formula	space group	method	result
NbSiSb	P4/nmm	MS1	unit cell volume (6 atoms) 108.2 Å³
Pb$_{2}$TaTiO$_{6}$ (lead tantalum titanium oxide)	Fm$\bar{3}$m, #225	GGA-PBEsol	unit cell volume (40 atoms) 506.6 Å³
Cu4SnPbTe6	Cm	PET-OMat-S (machine-learned potential)	unit cell volume (24 atoms) 717.3 Å³
intermetallic TbPtAl$_{2}$	Cmcm, #63	r²SCAN	unit cell volume 305.3 Å³; number of atoms in the cell 16; volume per atom 19.08 Å³
K$_{2}$Ga$_{4}$O$_{7}$ (potassium gallium oxide)	C222$_{1}$, #20	PBE0	unit cell volume (Z = 4) 777.9 Å³
SmHfF7	P21	r²SCAN	unit cell volume 288.5 Å³; number of formula units Z 2
HfZrSiGeO8	I-4m2	GGA-PBEsol	unit cell volume 269.2 Å³; number of formula units Z 2; volume per atom 11.22 Å³
intermetallic Ba$_{2}$Bi	I4/mmm, #139	GGA-PBEsol	unit cell volume (12 atoms) 515.3 Å³
FeSi-type AlPt	-	GGA-PBE	unit cell volume (Z = 4) 119.2 Å³
AlGe2Sb	I-42d	HSE	unit cell volume (Z = 4) 423.3 Å³; volume per atom 26.46 Å³
ThZr2Te	P42/n	r²SCAN	unit cell volume 831.0 Å³; number of formula units Z 8
CsGa$_{3}$Se$_{5}$ (cesium gallium selenide)	P2$_{1}$/c, #14	r2SCAN+rVV10	unit cell volume 1057 Å³; number of formula units Z 4
Mg$_{2}$SnO$_{4}$ (magnesium tin oxide)	Pbam, #55	r²SCAN	unit cell volume 155.1 Å³; number of atoms in the cell 14
CdZnSSe	Cm	Stillinger-Weber (force field)	unit cell volume (24 atoms) 570.5 Å³
CuNi$_{2}$Y$_{3}$Si$_{5}$Se	Pmmn, #59	r²SCAN	unit cell volume 406.3 Å³; number of formula units Z 2
cubic perovskite HfSrO$_{3}$	-	CHGNet 0.3.0 (machine-learned potential)	unit cell volume 71.17 Å³; number of formula units Z 1; volume per atom 14.23 Å³